DFT results

Formula; Symmetry; Functional; Result
BaGd2PdO5; P4/mbm, tetragonal; r2SCAN; "band-gap shift per unit pressure 20.2 meV/GPa; computed volumetric deformation potential of the energy gap -2.85 eV; computed change in the smallest direct energy gap per unit volumetric strain -2.95 eV; logarithmic derivative of the magnetic moment with respect to volume 0.02; bulk modulus of elasticity 141 GPa"
Cu2Ga2TeS3; C2, monoclinic; r2SCAN; "band-gap shift per unit pressure 55.0 meV/GPa; computed volumetric deformation potential of the energy gap -4.12 eV; computed change in the smallest direct energy gap per unit volumetric strain -4.12 eV; bulk modulus of elasticity 74.9 GPa"
Ba3Ge6O12N2; P-3, trigonal; r2SCAN; "band-gap shift per unit pressure 33.0 meV/GPa; computed volumetric deformation potential of the energy gap -2.15 eV; bulk modulus of elasticity 64.9 GPa"
C9H11MnN9O2; C2/c, monoclinic; r²SCAN+rVV10; "band-gap shift per unit pressure -36.3 meV/GPa; computed volumetric deformation potential of the energy gap 0.62 eV; computed change in the smallest direct energy gap per unit volumetric strain 0.56 eV; logarithmic derivative of the magnetic moment with respect to volume -0.01; bulk modulus of elasticity 17.2 GPa"